DFT results

Within G0W0 from r²SCAN, LuGe$_{2}$ [Cmcm] is found to have an excited-electron lifetime at 2 eV from one-shot GW of 13.9 fs, an inelastic mean free path of electrons at 2 eV from one-shot GW of 10.7 nm, an inelastic mean free path of electrons at 5 eV from one-shot GW of 1.6 nm, a τ$_{h}$ at 2 eV (G₀W₀) of 5.3 fs and a G0W0 hole inelastic mean free path at 2 eV of 3.3 nm.

Within GGA-PBEsol, Sn$_{2}$Pb$_{3}$CdS$_{6}$ [Pm] (pressure: 6 GPa) is found to have a cell volume per atom of 22.2 A^3/atom.

CoMn$_{3}$ [I4/mmm] was studied in r2SCAN meta-GGA, where its magnetization equals 1.10 T and its spin polarisation P(E$_{F}$) equals 59 %.

Within r2SCAN meta-GGA, MoV$_{5}$ [P$\bar{3}$m1] is found to have an interband imaginary permittivity ε″ at 3 eV of 24 and an interband imaginary permittivity ε″ at 5 eV of 10.

CoTa2F12·2H2O [P-1] was studied in r²SCAN+U+rVV10, where its K$_{0}$ equals 19 GPa.

A Cd dopant on a Ga site ($\mathrm{Cd_{Ga}}$) (site 2 of 2) in AlGa$_{2}$B$_{2}$As$_{5}$ [R3m] (substitution level 1/6) was studied in r2SCAN meta-GGA, where its unit-cell parameter a equals 3.756 Å, its unit-cell edge length c equals 47.35 Å, its average distance from the dopant site to its 4 nearest neighbors equals 2.534 Å and its ΔV/V (per-atom volumes) equals 1.043 %.

Within r²SCAN shifted to the HSE06 gap, MoRaN$_{3}$ [C2/m] is found to have a static index of refraction (electronic only) of 3.05, an optical permittivity ε$_{opt}$ of 9.29, a real part of the complex refractive index at 589 nm of 3.18, a birefringence Δn at long wavelengths of 1.021, an optical birefringence at 589 nm of 1.477 and a photon energy hν at the 1 per micron onset of direct absorption of 1.36 eV.

TlPdDy [P$\bar{6}$2m] was studied in r2SCAN meta-GGA, where its avg. Im ε$_{inter}$ for λ from 800 to 2500 nm equals 29.

Within r²SCAN+rVV10 shifted to the HSE06 gap, Cs2PuBr5Cl [I4mm] is found to have a calculated absorption onset relative to the band gap of 0.12 eV, a photon energy hν at the 10 per micron onset of direct absorption of 3.42 eV, an α at 589 nm (direct transitions only) of 0.00 per μm and a maximum theoretical PV efficiency for a 0.5-micrometer-thick absorber (direct absorption only) of 11.1 %.

Within RPBE, the (010) surface of GdHgCd2 [Cmcm] (remark: relaxed again to a volume 9% larger than its try's) is found to have a hydrogen adsorption energy calculated with the RPBE functional of 0.17 eV.

Within r²SCAN+U+rVV10, Cs3TiBr6 [C2/c] is found to have an E$_{form}$ of -1.83 eV/atom. Experiment gives Cs3TiBr6 (phase not stated) a formation enthalpy of -463.1 kcal/mol.

Within r2SCAN meta-GGA, LuB4 [P4/mbm] is found to have a reflectance at a wavelength of 450 nm of 33 %, a reflectance at a wavelength of 550 nm of 35 %, a reflectance at a wavelength of 633 nm of 40 % and a reflectance at a wavelength of 650 nm of 42 %.

Cu$_{3}$Ni [C2/m] was studied in r2SCAN meta-GGA, where its superconducting critical temperature T$_{c}$ at μ* = 0.10 equals 0.00 K and its superconducting critical temperature T$_{c}$ at μ* = 0.16 equals 0.00 K.

The (010) facet of Al$_{3}$Pd$_{5}$ [Pbam] (Pd termination above Al) was studied in r2SCAN meta-GGA, where its surface energy equals 1.76 J/m^2.

Within r²SCAN+rVV10 and r²SCAN, NiP2Se6 [C2] is found to have an orientationally averaged clamped-ion permittivity of 16.42.

Within r2SCAN meta-GGA, Mg$_{2}$BaF$_{7}$ [Cmmm] is found to have a distance to the convex hull of 97 meV/atom, a cohesive energy of 4.64 eV/atom and a density ρ of 4.08 g/cm^3.

LaScF6 [Fm-3m] was studied in r2SCAN meta-GGA (remark: doubtful), where its average electron effective mass equals 6.56 m_e.

Within r2SCAN meta-GGA, La4PdAg3 [Pmm2] is found to have a K$_{0}$ of 54 GPa.

RhAgLiF$_{5}$ [C2/c] was studied in r2SCAN meta-GGA, where its distance to the convex hull equals 10 meV/atom, its cohesive energy equals 3.80 eV/atom and its density ρ equals 5.00 g/cm^3.

The N-Hf pair ($\mathrm{N_{O}}$–$\mathrm{Hf_{Al}}$) in alpha-aluminum oxide was studied in r2SCAN meta-GGA, where its complex binding energy (> 0 is attractive) for $\mathrm{Hf_{Al}}$ (q = +1) + $\mathrm{N_{O}}$ (q = +1) -> ($\mathrm{Hf_{Al}}$–$\mathrm{N_{O}}$) (q = +2) equals -0.30 eV, its complex binding energy (> 0 is attractive) for $\mathrm{Hf_{Al}}$ (q = +1) + $\mathrm{N_{O}}$ (q = 0) -> ($\mathrm{Hf_{Al}}$–$\mathrm{N_{O}}$) (q = +1) equals 0.14 eV, its complex binding energy (> 0 is attractive) for $\mathrm{Hf_{Al}}$ (q = +1) + $\mathrm{N_{O}}$ (q = -1) -> ($\mathrm{Hf_{Al}}$–$\mathrm{N_{O}}$) (q = 0) equals 0.95 eV, its complex binding energy (> 0 is attractive) for $\mathrm{Hf_{Al}}$ (q = 0) + $\mathrm{N_{O}}$ (q = -1) -> ($\mathrm{Hf_{Al}}$–$\mathrm{N_{O}}$) (q = -1) equals 0.19 eV and its complex binding energy (> 0 is attractive) for $\mathrm{Hf_{Al}}$ (q = -1) + $\mathrm{N_{O}}$ (q = -1) -> ($\mathrm{Hf_{Al}}$–$\mathrm{N_{O}}$) (q = -2) equals -0.11 eV.

w-boron arsenide was studied in r2SCAN meta-GGA (remark: signs depend on the cell's orientation), where its piezoelectric constant e$_{15}$ equals 0.12 C m⁻², its piezoelectric constant e$_{31}$ equals 0.17 C m⁻² and its piezoelectric constant e$_{33}$ equals -0.36 C m⁻².

Within r²SCAN+rVV10, CsRbHfTe3 [C2/c] is found to have an electric field gradient (EFG) V$_{zz}$ at cesium nuclei of -5.45 ×10²¹ V/m², an asymmetry parameter of the electric field gradient at Cs of 0.39, a Cs quadrupolar coupling magnitude of 0.452 MHz, a Cs NQR frequency ν$_{NQR}$ (highest line) of 0.095 MHz, an electric field gradient (EFG) V$_{zz}$ at rubidium nuclei of -3.29 ×10²¹ V/m² and an asymmetry parameter of the electric field gradient at Rb of 0.49.

Within r2SCAN meta-GGA, the F-Li pair ($\mathrm{F_{i}}$–$\mathrm{Li_{Zn}}$) in InGaZnO$_{4}$ (IGZO) [P2/m] (alloy in an ordered configuration) (remark: Li_Zn–F_i can rearrange into a lower defect; F_i can rearrange into a lower defect) is found to have a complex binding energy (> 0 is attractive) for $\mathrm{Li_{Zn}}$ (q = -1) + $\mathrm{F_{i}}$ (q = 0) -> ($\mathrm{Li_{Zn}}$–$\mathrm{F_{i}}$) (q = -1) of 0.21 eV and a complex binding energy (> 0 is attractive) for $\mathrm{Li_{Zn}}$ (q = -1) + $\mathrm{F_{i}}$ (q = -1) -> ($\mathrm{Li_{Zn}}$–$\mathrm{F_{i}}$) (q = -2) of -0.31 eV.

NbTiNaSe$_{4}$ [Cm] was studied in r2SCAN meta-GGA, where its DOS(E$_{F}$) equals 0.24 per eV per atom.